First-principles data

formula & symmetry & case & method & remark & result \\
\hline
C$_{26}$H$_{16}$N$_{8}$O$_{2}$ & P$\bar{1}$ & - & r²SCAN+rVV10 & - & 2p-projected electron count per C site in the occupied bands 2.6; centre of gravity of the occupied C 2p states with respect to the top of the valence band -5.47 eV; 1s-projected electron count per H site in the occupied bands 0.6; centre of gravity of the occupied H 1s states with respect to the top of the valence band -6.66 eV; 2p-projected electron count per O site in the occupied bands 4.7; centre of gravity of the occupied O 2p states with respect to the top of the valence band -5.25 eV \\
CaBr2·2H2O & C2/m & - & r²SCAN+rVV10 & - & Ca-site V$_{zz}$ -3.88 ×10²¹ V/m²; asymmetry parameter of the electric field gradient at Ca 0.11; Ca NQCC (absolute value) 3.83 MHz; max. NQR freq. (Ca) 0.820 MHz; O-site V$_{zz}$ -15.0 ×10²¹ V/m²; asymmetry parameter of the electric field gradient at O 0.74 \\
strontium erbium copper sulfide (SrErCuS$_{3}$) & Cmcm & - & r²SCAN shifted to the HSE06 gap & - & RI at 589 nm (along a) 2.57; n$_{b}$(589 nm) 2.49; real part of the refractive index for E ∥ c at 589 nm 2.56 \\
Mn13CoIr2 & P4/mmm & - & PBEsol+DMFT & - & highest long-lived on-site d-electron moment in the paramagnetic (PM) phase 1.048 μB; maximum instantaneous local moment of a d shell 2.310 μB; quasiparticle mass enhancement factor m*/m$_{b}$ 2.179 \\
YBiCr2O8 & F222 & - & r²SCAN+U & - & hole effective mass along the a axis 1.7 mₑ; hole effective mass along the c axis 4.2 mₑ; m*$_{h}$,b 5.2 mₑ \\
calcium indium selenide (CaIn$_{2}$Se$_{4}$) & Cmcm & - & r²SCAN+rVV10 & - & calculated VBM–CBM gap 0.5 eV \\
palladium vanadium fluoride (PdV$_{2}$F$_{12}$) & R$\bar{3}$ & - & r²SCAN+U+rVV10 & - & rigidity modulus 14 GPa; modulus of elasticity 36 GPa \\
Ru4CoIr7 & C2 & - & PBEsol+DMFT & - & highest long-lived on-site d-electron moment in the paramagnetic (PM) phase 0.357 μB; maximum instantaneous local moment of a d shell 1.567 μB; quasiparticle mass enhancement factor m*/m$_{b}$ 1.171 \\
HfZn$_{3}$PN$_{5}$ & Pna2$_{1}$ & - & r²SCAN+rVV10 & - & net magnetic moment μ 0.0 Bohr magnetons per atom \\
intermetallic VPd$_{2}$Ag & P4/mmm & - & DFT-PBEsol & - & bulk modulus 178 GPa \\
Li2MgZrO4 & I-4m2 & - & DFT-HSE06 & - & average volume per atom 10 Å^3/atom \\
calcium arsenide & P$\bar{3}$m1 & - & DFT-HSE06 & - & optical permittivity ε$_{opt}$ 6.80; optical refractive index 2.61; linear birefringence 0.100; electronic zero-frequency reflectivity R(0) 0.199; electronic polarisability 22.0 Å³ per formula unit \\
K2SbB3O8 & P21/c & - & DFT-r2SCAN & - & E$_{form}$ -2.3 eV per atom \\
hafnium titanate & I$\bar{4}$m2 & - & DFT-r2SCAN & signs depend on the cell's orientation & second-order non-linear optical coefficient d31 9.61 pm/V \\
Amm2 BaTiO$_{3}$ (010) on an Immm Sr$_{2}$PdO$_{3}$ (001) substrate & - & - & r²SCAN+rVV10 with HSE06 band edges & - & valence band lineup (BaTiO$_{3}$ measured from Sr$_{2}$PdO$_{3}$) -2.09 eV; conduction band lineup (BaTiO$_{3}$ measured from Sr$_{2}$PdO$_{3}$) -0.607 eV \\
NiSiAsO & P4/nmm & - & DFT-r2SCAN & - & nearest-neighbour Si–O distance 1.96 angstrom; nearest-neighbour Ni–As distance 2.34 angstrom \\
zinc blende boron nitride & - & migration of the Cr interstitial, q = 0 & RPA+ on r²SCAN's orbitals & At the highest saddle the closed shell isn't the lowest electronic state; this method missed its lab check & 3D migration barrier 4.19 eV \\
lithium palladium germanide (Li$_{3}$Pd$_{4}$Ge) & I4/mmm & - & DFT-r2SCAN & - & nearest-neighbour Li–Pd distance 2.56 angstrom; nearest-neighbour Pd–Ge distance 2.57 angstrom \\
silver magnesium indium sulfide (AgMg$_{2}$InS$_{4}$) & Cm & - & DFT-r2SCAN & - & static relative permittivity 8 \\
sodium magnesium fluoride (Na$_{3}$Mg$_{2}$F$_{7}$) & I4/mmm & - & DFT-r2SCAN & - & average volume per atom 12 Å^3/atom \\
intermetallic TaV$_{5}$Sn$_{2}$ & P$\bar{4}$m2 & - & DFT-r2SCAN & - & Ta-site V$_{zz}$ 3.20 ×10²¹ V/m²; asymmetry parameter of the electric field gradient at Ta 0.90; Ta NQCC (absolute value) 246 MHz; max. NQR freq. (Ta) 48.0 MHz; Sn-site V$_{zz}$ -4.14 ×10²¹ V/m²; asymmetry parameter of the electric field gradient at Sn 0.38 \\
intermetallic WPt$_{6}$Ti$_{5}$ & Cmmm & - & r²SCAN-L & - & calculated VBM–CBM gap 0.0 eV \\
Hg$_{2}$Ag$_{2}$P$_{2}$Se$_{3}$S$_{5}$ & P1 & - & DFT-PBEsol & doubtful & static relative permittivity 14 \\
intermetallic TiTa$_{14}$Ru & Cmmm & - & DFT-r2SCAN & - & net magnetic moment μ 0.1 Bohr magnetons per atom \\